First-principles data

r2SCAN run on Y3MgO [Pm-3m] finished: hull distance = 28 meV atom⁻¹, E_coh per atom = 4.69 eV per atom, density of states at the Fermi level = 0.45 per eV per atom, bare Sommerfeld coefficient = 5.30 mJ/(mol K²), density = 4.51 g/cm3
r2SCAN run on Li4CoH6 [P4/mnc] finished: hull distance = 36 meV atom⁻¹, E_coh per atom = 2.65 eV per atom, density of states at the Fermi level = 0.07 per eV per atom, bare Sommerfeld coefficient = 1.8 mJ/(mol K²), density = 1.69 g/cm3
r2SCAN run on Ca3ZnGa2 [P4/mmm] finished: hull distance = 54 meV atom⁻¹, E_coh per atom = 2.63 eV per atom, density of states at the Fermi level = 0.50 per eV per atom, bare Sommerfeld coefficient = 7.08 mJ/(mol K²), density = 3.70 g/cm3
r2SCAN run on La2PdAl6Si4 [R-3m, #166] finished: hull distance = 0.0 meV atom⁻¹, E_coh per atom = 4.54 eV per atom, density of states at the Fermi level = 0.25 per eV per atom, bare Sommerfeld coefficient = 7.7 mJ/(mol K²), density = 4.06 g/cm3
r2SCAN run on Sr3Au5 [Cmcm] finished: hull distance = 3 meV atom⁻¹, E_coh per atom = 3.61 eV per atom, density of states at the Fermi level = 0.33 per eV per atom, bare Sommerfeld coefficient = 6.16 mJ/(mol K²), density = 9.84 g/cm3, ΔE_f with SOC = -0.790 eV per atom
r2SCAN run on TaNi4 [I4/m] finished: hull distance = 55 meV atom⁻¹, E_coh per atom = 5.53 eV per atom, density of states at the Fermi level = 1.18 per eV per atom, bare Sommerfeld coefficient = 13.95 mJ/(mol K²), density = 11.77 g/cm3, ΔE_f with SOC = -0.223 eV per atom
r²SCAN+rVV10 run on Ba11Cd8Bi14 [C2/m] finished: hull distance = 1 meV atom⁻¹, E_coh per atom = 2.98 eV per atom, density of states at the Fermi level = 0.12 per eV per atom, bare Sommerfeld coefficient = 8.9 mJ/(mol K²), density = 7.45 g/cm3, ΔE_f with SOC = -0.824 eV per atom
r2SCAN run on Cu2RhGa [F-43m] finished: hull distance = 97 meV atom⁻¹, E_coh per atom = 4.28 eV per atom, density of states at the Fermi level = 0.44 per eV per atom, bare Sommerfeld coefficient = 4.20 mJ/(mol K²), density = 9.82 g/cm3
r2SCAN run on CuAuF4 [I4/mcm, #140] finished: hull distance = 194 meV atom⁻¹, E_coh per atom = 3.06 eV per atom, density of states at the Fermi level = 0.27 per eV per atom, bare Sommerfeld coefficient = 3.84 mJ/(mol K²), density = 7.57 g/cm3, ΔE_f with SOC = -1.267 eV per atom
r2SCAN run on PdAuAl [P-62m, #189] finished: hull distance = 0.0 meV atom⁻¹, E_coh per atom = 4.33 eV per atom, density of states at the Fermi level = 0.18 per eV per atom, bare Sommerfeld coefficient = 1.26 mJ/(mol K²), density = 11.87 g/cm3, ΔE_f with SOC = -0.630 eV per atom
r2SCAN run on Hf2CSb [P63/mmc] finished: hull distance = 25 meV atom⁻¹, E_coh per atom = 6.55 eV per atom, density of states at the Fermi level = 0.43 per eV per atom, bare Sommerfeld coefficient = 4.04 mJ/(mol K²), density = 11.75 g/cm3, ΔE_f with SOC = -0.831 eV per atom
r2SCAN run on Ti6WIr5 [Cmmm, #65] finished: hull distance = 23 meV atom⁻¹, E_coh per atom = 6.80 eV per atom, density of states at the Fermi level = 0.65 per eV per atom, bare Sommerfeld coefficient = 18.4 mJ/(mol K²), density = 13.26 g/cm3, ΔE_f with SOC = -0.820 eV per atom
r2SCAN run on HfCu5Au6 [Immm, #71] finished: hull distance = 55 meV atom⁻¹, E_coh per atom = 4.02 eV per atom, density of states at the Fermi level = 0.29 per eV per atom, bare Sommerfeld coefficient = 8.3 mJ/(mol K²), density = 15.15 g/cm3, ΔE_f with SOC = -0.167 eV per atom
r2SCAN run on Ag2ZnAl3 [P63/mmc, #194] finished: hull distance = 45 meV atom⁻¹, E_coh per atom = 2.99 eV per atom, density of states at the Fermi level = 0.34 per eV per atom, bare Sommerfeld coefficient = 4.74 mJ/(mol K²), density = 6.22 g/cm3
r2SCAN run on Ti8CuSn2 [C2/m, #12] finished: hull distance = 55 meV atom⁻¹, E_coh per atom = 4.58 eV per atom, density of states at the Fermi level = 0.63 per eV per atom, bare Sommerfeld coefficient = 16.3 mJ/(mol K²), density = 5.92 g/cm3, ΔE_f with SOC = -0.227 eV per atom
r2SCAN run on CeCdTl [P63/mmc] finished: hull distance = 45 meV atom⁻¹, E_coh per atom = 2.77 eV per atom, density of states at the Fermi level = 0.53 per eV per atom, bare Sommerfeld coefficient = 3.75 mJ/(mol K²), density = 9.26 g/cm3, ΔE_f with SOC = -0.430 eV per atom
r2SCAN run on Zr6RuZn [I4/mmm, #139] finished: hull distance = 45 meV atom⁻¹, E_coh per atom = 5.45 eV per atom, density of states at the Fermi level = 0.71 per eV per atom, bare Sommerfeld coefficient = 13.36 mJ/(mol K²), density = 7.23 g/cm3
r2SCAN run on Cr4GaC2S [P-6m2, #187] finished: hull distance = 21 meV atom⁻¹, E_coh per atom = 4.63 eV per atom, density of states at the Fermi level = 0.24 per eV per atom, bare Sommerfeld coefficient = 4.56 mJ/(mol K²), density = 5.89 g/cm3
r2SCAN run on Ca3Pd2Zn2 [Pbcm] finished: hull distance = 0.0 meV atom⁻¹, E_coh per atom = 3.07 eV per atom, density of states at the Fermi level = 0.47 per eV per atom, bare Sommerfeld coefficient = 7.77 mJ/(mol K²), density = 4.88 g/cm3
r2SCAN run on Ba2SrAlSi2 [Ibam] finished: hull distance = 101 meV atom⁻¹, E_coh per atom = 3.51 eV per atom, density of states at the Fermi level = 0.36 per eV per atom, bare Sommerfeld coefficient = 5.04 mJ/(mol K²), density = 3.78 g/cm3
r2SCAN run on Pd2CuGe4 [R-3m, #166] finished: hull distance = 141 meV atom⁻¹, E_coh per atom = 4.04 eV per atom, density of states at the Fermi level = 0.34 per eV per atom, bare Sommerfeld coefficient = 5.53 mJ/(mol K²), density = 7.92 g/cm3
r2SCAN run on La4RuAu3 [P4/mmm, #123] finished: hull distance = 85 meV atom⁻¹, E_coh per atom = 4.70 eV per atom, density of states at the Fermi level = 0.75 per eV per atom, bare Sommerfeld coefficient = 14.24 mJ/(mol K²), density = 10.08 g/cm3, ΔE_f with SOC = -0.673 eV per atom
r2SCAN run on La2Co3ZnGe4 [P-4m2] finished: hull distance = 49 meV atom⁻¹, E_coh per atom = 4.40 eV per atom, density of states at the Fermi level = 0.62 per eV per atom, bare Sommerfeld coefficient = 14.5 mJ/(mol K²), density = 7.61 g/cm3
r2SCAN run on RhPd2Ga8 [C2/m, #12] finished: hull distance = 60 meV atom⁻¹, E_coh per atom = 3.66 eV per atom, density of states at the Fermi level = 0.32 per eV per atom, bare Sommerfeld coefficient = 8.2 mJ/(mol K²), density = 8.11 g/cm3
r2SCAN run on ZrRh6Zn5 [Cmmm, #65] finished: hull distance = 0.0 meV atom⁻¹, E_coh per atom = 4.41 eV per atom, density of states at the Fermi level = 0.36 per eV per atom, bare Sommerfeld coefficient = 10.3 mJ/(mol K²), density = 10.27 g/cm3
r2SCAN run on ZrTi2Co2 [I4/mmm, #139] finished: hull distance = 166 meV atom⁻¹, E_coh per atom = 5.06 eV per atom, density of states at the Fermi level = 0.68 per eV per atom, bare Sommerfeld coefficient = 8.05 mJ/(mol K²), density = 6.47 g/cm3
r2SCAN run on HfNbCr4 [F-43m, #216] finished: hull distance = 102 meV atom⁻¹, E_coh per atom = 4.36 eV per atom, density of states at the Fermi level = 0.54 per eV per atom, bare Sommerfeld coefficient = 7.56 mJ/(mol K²), density = 9.36 g/cm3, ΔE_f with SOC = 0.098 eV per atom
r²SCAN+rVV10 run on BaPdAuSb2 [P21/m, #11] finished: hull distance = 15 meV atom⁻¹, E_coh per atom = 4.01 eV per atom, density of states at the Fermi level = 0.34 per eV per atom, bare Sommerfeld coefficient = 4.05 mJ/(mol K²), density = 9.08 g/cm3, ΔE_f with SOC = -0.792 eV per atom
r2SCAN run on ZrNi2B2 [Cmc21, #36] finished: hull distance = 52 meV atom⁻¹, E_coh per atom = 6.12 eV per atom, density of states at the Fermi level = 0.58 per eV per atom, bare Sommerfeld coefficient = 6.90 mJ/(mol K²), density = 7.34 g/cm3
r2SCAN run on La3Cu2In3 [C2/m, #12] finished: hull distance = 37 meV atom⁻¹, E_coh per atom = 3.82 eV per atom, density of states at the Fermi level = 0.85 per eV per atom, bare Sommerfeld coefficient = 16.00 mJ/(mol K²), density = 7.11 g/cm3
r2SCAN run on Sc3Ni8Ga [R3m, #160] finished: hull distance = 17 meV atom⁻¹, E_coh per atom = 4.80 eV per atom, density of states at the Fermi level = 0.84 per eV per atom, bare Sommerfeld coefficient = 23.8 mJ/(mol K²), density = 7.18 g/cm3
r2SCAN run on BaRh4Sn6 [I-42m, #121] finished: hull distance = 0.0 meV atom⁻¹, E_coh per atom = 4.51 eV per atom, density of states at the Fermi level = 0.29 per eV per atom, bare Sommerfeld coefficient = 7.5 mJ/(mol K²), density = 8.63 g/cm3, ΔE_f with SOC = -0.564 eV per atom